crystal; space group; theory; birefringence at 589 nm, if that lies below the direct gap; refractive index at 589 nm, if that lies below the direct gap
SrCaYBiO6; P-1; r2SCAN with independent particles and HSE06's gap, at 589 nm; 0.024; 2.03
Gd2MoO6; C2/c; r2SCAN+U with independent particles and r2SCAN+U's gap, at 589 nm; 0.133; 2.37